First-principles data

Al₉Sr₅ (space group R3̄m, no. 166) by DFT (r2SCAN) → colour CIELAB (L*) 79, colour CIELAB (a*) -1, colour CIELAB (b*) -3, colour CIELAB (C*) 3
Sr2NiRh3Sn4 (space group P-4m2) by DFT (r2SCAN) → colour CIELAB (L*) 80, colour CIELAB (a*) 0.00, colour CIELAB (b*) 11, colour CIELAB (C*) 11
Ru₃HoB₂ (space group P6/mmm, no. 191) by DFT (r2SCAN) → colour CIELAB (L*) 74, colour CIELAB (a*) 10, colour CIELAB (b*) 3, colour CIELAB (C*) 11
AgRh₄Ca₂Sb₃ (space group P4̄m2, no. 115) by DFT (r2SCAN) → colour CIELAB (L*) 77, colour CIELAB (a*) 1, colour CIELAB (b*) 5, colour CIELAB (C*) 5
ZnAuCaSr (space group Amm2, no. 38) by DFT (r2SCAN) → colour CIELAB (L*) 83, colour CIELAB (a*) 5, colour CIELAB (b*) 11, colour CIELAB (C*) 13
Ir₂FeW (space group Pmmm, no. 47) by DFT (r2SCAN) → colour CIELAB (L*) 82, colour CIELAB (a*) -1, colour CIELAB (b*) -1, colour CIELAB (C*) 1
AgRu₄Zr₅ (space group P4/mmm, no. 123) by DFT (r2SCAN) → colour CIELAB (L*) 76, colour CIELAB (a*) 0.00, colour CIELAB (b*) 5, colour CIELAB (C*) 5
Hf₄ScC₃N₂ (space group R3̄m, no. 166) by DFT (r2SCAN) → colour CIELAB (L*) 65, colour CIELAB (a*) -7, colour CIELAB (b*) -2, colour CIELAB (C*) 7
Ta3Pd7Au2 (space group I4/mmm) by DFT (r2SCAN) → colour CIELAB (L*) 78, colour CIELAB (a*) -1, colour CIELAB (b*) 0.00, colour CIELAB (C*) 1
Ca3In4Sn (space group Cmcm) by DFT (r2SCAN) → colour CIELAB (L*) 81, colour CIELAB (a*) 0.00, colour CIELAB (b*) -4, colour CIELAB (C*) 4
Au₄Pt₂Ba₃ (space group C2/m, no. 12) by DFT (r2SCAN) → colour CIELAB (L*) 68, colour CIELAB (a*) 1, colour CIELAB (b*) -4, colour CIELAB (C*) 4
Zn₄SrBa₅ (space group P4/mmm, no. 123) by DFT (r2SCAN) → colour CIELAB (L*) 81, colour CIELAB (a*) 0.00, colour CIELAB (b*) -4, colour CIELAB (C*) 4
Pt₉PdNb₂ (space group P4/mmm, no. 123) by DFT (r2SCAN) → colour CIELAB (L*) 84, colour CIELAB (a*) 1, colour CIELAB (b*) 1, colour CIELAB (C*) 2
MnP-type IrSi by DFT (r2SCAN) → colour CIELAB (L*) 67, colour CIELAB (a*) 1, colour CIELAB (b*) -6, colour CIELAB (C*) 6
L12 Ga₃Ho by DFT (r2SCAN) → colour CIELAB (L*) 87, colour CIELAB (a*) -2, colour CIELAB (b*) -1, colour CIELAB (C*) 2
Zn₂Rh₃Ru (space group P4/mmm, no. 123) by DFT (r2SCAN) → colour CIELAB (L*) 87, colour CIELAB (a*) 0.00, colour CIELAB (b*) 1, colour CIELAB (C*) 1
Ga₃Ni₄Sr₂Ge (space group P4̄m2, no. 115) by DFT (r2SCAN) → colour CIELAB (L*) 82, colour CIELAB (a*) 0.00, colour CIELAB (b*) 11, colour CIELAB (C*) 11
Sr2Zn4Sn3Bi (space group P-4m2) by DFT (r2SCAN) → colour CIELAB (L*) 81, colour CIELAB (a*) 0.00, colour CIELAB (b*) 0.00, colour CIELAB (C*) 0.00
La3Rh2Pd2Sn4 (space group Immm) by DFT (r2SCAN) → colour CIELAB (L*) 72, colour CIELAB (a*) -1, colour CIELAB (b*) 2, colour CIELAB (C*) 3
Pt₄Sb₃As (space group P6̄m2, no. 187) by DFT (r2SCAN) → colour CIELAB (L*) 86, colour CIELAB (a*) 1, colour CIELAB (b*) 6, colour CIELAB (C*) 6
Ru₂V₃Nb (space group Cmmm, no. 65) by DFT (r2SCAN) → colour CIELAB (L*) 84, colour CIELAB (a*) 0.00, colour CIELAB (b*) 0.00, colour CIELAB (C*) 0.00
Pt₂Ba₃Sb₄ (space group C2/m, no. 12) by r2SCAN+rVV10 → colour CIELAB (L*) 70, colour CIELAB (a*) 0.00, colour CIELAB (b*) 0.00, colour CIELAB (C*) 1
La2RhIrGe2 (space group Pmc21) by DFT (r2SCAN) → colour CIELAB (L*) 73, colour CIELAB (a*) 0.00, colour CIELAB (b*) 0.00, colour CIELAB (C*) 0.00
AlSr₈ (space group I4/mmm, no. 139) by DFT (r2SCAN) → colour CIELAB (L*) 83, colour CIELAB (a*) -1, colour CIELAB (b*) 9, colour CIELAB (C*) 9
Mg4RuIrGe2 (space group P-6m2) by DFT (r2SCAN) → colour CIELAB (L*) 76, colour CIELAB (a*) -2, colour CIELAB (b*) 4, colour CIELAB (C*) 4
Ir₆CaGe₃Si (space group P6̄m2, no. 187) by DFT (r2SCAN) → colour CIELAB (L*) 76, colour CIELAB (a*) 0.00, colour CIELAB (b*) 5, colour CIELAB (C*) 5
PtPd₂Rh₂ (space group Cmcm, no. 63) by DFT (r2SCAN) → colour CIELAB (L*) 91, colour CIELAB (a*) 0.00, colour CIELAB (b*) 3, colour CIELAB (C*) 3
In₃Ca₄Ge₄ (space group C2/m, no. 12) by DFT (r2SCAN) → colour CIELAB (L*) 78, colour CIELAB (a*) 1, colour CIELAB (b*) -3, colour CIELAB (C*) 3
Mg₂Ca₅ (space group R3̄m, no. 166) by DFT (r2SCAN) → colour CIELAB (L*) 87, colour CIELAB (a*) -2, colour CIELAB (b*) 11, colour CIELAB (C*) 11
Ni₂B (space group Pnma, no. 62) by DFT (r2SCAN) → colour CIELAB (L*) 79, colour CIELAB (a*) 4, colour CIELAB (b*) 6, colour CIELAB (C*) 7
AlCr₇VTa₃ (space group P3m1, no. 156) by DFT (r2SCAN) → colour CIELAB (L*) 82, colour CIELAB (a*) 0.00, colour CIELAB (b*) -1, colour CIELAB (C*) 1
Mo₃HoB₇ (space group Pnma, no. 62) by DFT (r2SCAN) → colour CIELAB (L*) 77, colour CIELAB (a*) 1, colour CIELAB (b*) 1, colour CIELAB (C*) 2